Simulation summary

Ca2MnTiO6 [P21/c], at 600 K by r2SCAN+U => phonon thermal conductivity 3.9 W m⁻¹ K⁻¹, lattice thermal conductivity without isotope scattering 3.9 W m⁻¹ K⁻¹, lattice contribution to the thermal conductivity with 100 nm grains 3.4 W m⁻¹ K⁻¹, lattice component of thermal diffusivity 1.1 mm²/s, constant-volume heat capacity 3.59 MJ/(m³ K), heat-capacity-weighted anharmonic linewidth (% of frequency) 4.7
α-HIO3, at 300 K by r2SCAN+rVV10 => phonon thermal conductivity 2.2 W m⁻¹ K⁻¹, lattice thermal conductivity without isotope scattering 2.2 W m⁻¹ K⁻¹, lattice contribution to the thermal conductivity with 100 nm grains 1.9 W m⁻¹ K⁻¹, lattice component of thermal diffusivity 0.94 mm²/s, constant-volume heat capacity 2.31 MJ/(m³ K)
NaMnAs [P4/nmm], at 600 K by DFT (r2SCAN) => a-axis phonon thermal conductivity κ_ph 2.5 W m⁻¹ K⁻¹, lattice thermal conductivity along the b axis 2.5 W m⁻¹ K⁻¹, κ_lat (c axis) 1.2 W m⁻¹ K⁻¹
vacancy-ordered double perovskite Cs2PtCl6 [Fm-3m], at 300 K by r2SCAN+rVV10 => phonon thermal conductivity 0.98 W m⁻¹ K⁻¹, lattice thermal conductivity without isotope scattering 0.99 W m⁻¹ K⁻¹, lattice contribution to the thermal conductivity with 100 nm grains 0.80 W m⁻¹ K⁻¹, lattice component of thermal diffusivity 0.73 mm²/s, constant-volume heat capacity 1.35 MJ/(m³ K), heat-capacity-weighted anharmonic linewidth (% of frequency) 3.1
Sc4N2Se3 [C2/m], at 300 K by DFT (r2SCAN) => phonon thermal conductivity 5.0 W m⁻¹ K⁻¹, lattice thermal conductivity without isotope scattering 5.1 W m⁻¹ K⁻¹, lattice contribution to the thermal conductivity with 100 nm grains 3.7 W m⁻¹ K⁻¹, lattice component of thermal diffusivity 2.7 mm²/s, constant-volume heat capacity 1.86 MJ/(m³ K), heat-capacity-weighted anharmonic linewidth (% of frequency) 1.5
Ca5As4 [Cmce], at 300 K by r2SCAN+rVV10 => phonon thermal conductivity 1.9 W m⁻¹ K⁻¹, lattice thermal conductivity without isotope scattering 1.9 W m⁻¹ K⁻¹, lattice contribution to the thermal conductivity with 100 nm grains 1.5 W m⁻¹ K⁻¹, lattice component of thermal diffusivity 1.2 mm²/s, constant-volume heat capacity 1.58 MJ/(m³ K), heat-capacity-weighted anharmonic linewidth (% of frequency) 2.2
Zn2SiO5 [Imm2], at 300 K by DFT (r2SCAN) => a-axis phonon thermal conductivity κ_ph 7.4 W m⁻¹ K⁻¹, lattice thermal conductivity along the b axis 5.9 W m⁻¹ K⁻¹, κ_lat (c axis) 7.6 W m⁻¹ K⁻¹
Mg3VO4 [P2/c], at 600 K by r2SCAN+U => phonon thermal conductivity 11 W m⁻¹ K⁻¹, lattice thermal conductivity without isotope scattering 11 W m⁻¹ K⁻¹, lattice contribution to the thermal conductivity with 100 nm grains 7.9 W m⁻¹ K⁻¹, lattice component of thermal diffusivity 2.6 mm²/s, constant-volume heat capacity 4.04 MJ/(m³ K), heat-capacity-weighted anharmonic linewidth (% of frequency) 1.8
sarcopside Fe3(PO4)2 [P2_1/c], at 300 K by r2SCAN+U => a-axis phonon thermal conductivity κ_ph 4.6 W m⁻¹ K⁻¹, lattice thermal conductivity along the b axis 5.1 W m⁻¹ K⁻¹, κ_lat (c axis) 4.0 W m⁻¹ K⁻¹
double perovskite Ca2MnWO6, at 300 K by r2SCAN+U => phonon thermal conductivity 3.7 W m⁻¹ K⁻¹, lattice thermal conductivity without isotope scattering 3.7 W m⁻¹ K⁻¹, lattice contribution to the thermal conductivity with 100 nm grains 2.9 W m⁻¹ K⁻¹, lattice component of thermal diffusivity 1.4 mm²/s, constant-volume heat capacity 2.72 MJ/(m³ K), heat-capacity-weighted anharmonic linewidth (% of frequency) 2.9
BaMg2Sb2 [I4/mmm], at 600 K by r2SCAN+rVV10 => phonon thermal conductivity 1.1 W m⁻¹ K⁻¹, lattice thermal conductivity without isotope scattering 1.1 W m⁻¹ K⁻¹, lattice contribution to the thermal conductivity with 100 nm grains 0.94 W m⁻¹ K⁻¹, lattice component of thermal diffusivity 0.82 mm²/s, constant-volume heat capacity 1.34 MJ/(m³ K), heat-capacity-weighted anharmonic linewidth (% of frequency) 4.9
Cr2O3 [R-3c], at 600 K by r2SCAN+U => a-axis phonon thermal conductivity κ_ph 21 W m⁻¹ K⁻¹, lattice thermal conductivity along the b axis 21 W m⁻¹ K⁻¹, κ_lat (c axis) 26 W m⁻¹ K⁻¹
Mn2CrTaO6 [R3], at 300 K by r2SCAN+U => phonon thermal conductivity 6.0 W m⁻¹ K⁻¹, lattice thermal conductivity without isotope scattering 6.0 W m⁻¹ K⁻¹, lattice contribution to the thermal conductivity with 100 nm grains 3.3 W m⁻¹ K⁻¹, lattice component of thermal diffusivity 2.0 mm²/s, constant-volume heat capacity 2.95 MJ/(m³ K), heat-capacity-weighted anharmonic linewidth (% of frequency) 2.6
CuMg2InSe4 [Cm], at 300 K by r2SCAN+rVV10 => a-axis phonon thermal conductivity κ_ph 4.0 W m⁻¹ K⁻¹, lattice thermal conductivity along the b axis 4.6 W m⁻¹ K⁻¹, κ_lat (c axis) 3.5 W m⁻¹ K⁻¹
Ba2HOAt [C2/m], at 600 K by r2SCAN+rVV10 => phonon thermal conductivity 0.72 W m⁻¹ K⁻¹, lattice thermal conductivity without isotope scattering 0.72 W m⁻¹ K⁻¹, lattice contribution to the thermal conductivity with 100 nm grains 0.65 W m⁻¹ K⁻¹, lattice component of thermal diffusivity 0.54 mm²/s, constant-volume heat capacity 1.34 MJ/(m³ K), heat-capacity-weighted anharmonic linewidth (% of frequency) 6.1
monoclinic HfO2, at 300 K by DFT (r2SCAN) => a-axis phonon thermal conductivity κ_ph 12 W m⁻¹ K⁻¹, lattice thermal conductivity along the b axis 14 W m⁻¹ K⁻¹, κ_lat (c axis) 11 W m⁻¹ K⁻¹; vs measured: thermal conductivity 1.67 W/(m K) (monoclinic, 311 K)